DFT results

compound & symmetry & system & theory & phonon frequency below which 50% of the heat is carried for a grain size of 100 nm [cm-1] & phonon frequency below which 90% of the heat is carried for a grain size of 100 nm [cm-1] \\
\hline
CaZn2P2 & No. 164 & at 300 K & r2SCAN & 78 & 174 \\
La2MgSnO6 & No. 14 & at 300 K & r2SCAN & 63 & 266 \\
Sr3CoON2 & P4/mmm & at 600 K & r2SCAN & 87 & 185 \\
Rb3VO(CO3)(O2)2 & No. 8 & at 300 K & r2SCAN & 35 & 83 \\